[r²SCAN] CaAu3Sn3 in P21/m, #11: heat of formation = -0.3 eV/atom